Calculated properties

CuIn4AlSe8 (P-42m) was studied in PET-MAD-S 1.6 (machine-learned potential), where its energy of formation equals -0.71 eV/atom. Within r2SCAN+rVV10, C10H16I2N2O2 (P21/c) is found to have a calculated least direct gap of 2.56 eV and a calculated band gap with spin-orbit coupling of 2.34 eV.